HoCo6Ge6 (holmium cobalt germanide) (space group P6/mmm)
functional: PBE
conventional cell volume: 176.2 Å³
number of formula units Z: 1

Mg2Cd2ZnTe5 (space group Imm2)
functional: vdW-DF-cx
conventional cell volume (20 atoms): 658.8 Å³

MoCoB4 (space group Pmma)
functional: r2SCAN
conventional cell volume (Z = 2): 103.3 Å³

NpCoB4 (neptunium cobalt boride) (space group P4/mmm)
functional: r2SCAN
conventional cell volume (Z = 1): 59.58 Å³

In2Al2PSb3 (space group P-4m2)
functional: GAM
conventional cell volume: 251.1 Å³
number of formula units Z: 1

intermetallic Nb5Mo3 (space group Pmm2)
functional: PBEsol
conventional cell volume: 132.5 Å³
number of atoms in the cell: 8
volume per atom: 16.56 Å³

ordered Ta1.5Nb1.5Ga2 (space group Amm2)
functional: MACE-MPA-0 (machine-learned potential)
conventional cell volume: 337.1 Å³
number of atoms in the cell: 20

intermetallic Th2Al5Pt (space group Amm2)
functional: MACE-MPA-0 (machine-learned potential)
conventional cell volume: 334.5 Å³
number of formula units Z: 2
volume per atom: 20.90 Å³